Calculated properties

Task: estimate the r2SCAN result for In$_4$NiMg (space group I4/mcm).
Answer: Drude plasma frequency 4.97 eV, rms electron group velocity at E$_F$ 7.37 ×10⁵ m/s, ρ·λ 15.8 ×10⁻¹⁶ Ω m², smallest principal plasma frequency 4.27 eV, Drude plasma energy (maximum over directions) 6.14 eV and electrical resistivity times electron mean free path (ρ·λ) for transport along the best axis 11.6 ×10⁻¹⁶ Ω m²

Task: estimate the r2SCAN+rVV10 result for Al$_2$Ca$_2$Se$_5$ (space group P-3m1) (at 600 K).
Answer: frequency at 50% cumulative lattice thermal conductivity for 100 nm grains 70 cm^-1 and frequency at 90% cumulative lattice thermal conductivity for 100 nm grains 124 cm^-1